DFT results

- orthorhombic HfCuKS3 in Cmcm: PET-OMat-S (machine-learned potential) volume of the unit cell (Z = 4) 521.0 Å³, volume per atom 21.71 Å³